compound	space group	theory	result
monoclinic CrTiSi4	P2, no. 3	r²SCAN	(ρλ)_max (worst transport axis) 78.5 ×10⁻¹⁶ Ω m²
monoclinic Ga4Pt2Ti3	C2/m, no. 12	r²SCAN	(ρλ)_max (worst transport axis) 38.2 ×10⁻¹⁶ Ω m²; spin polarization of the current -16 %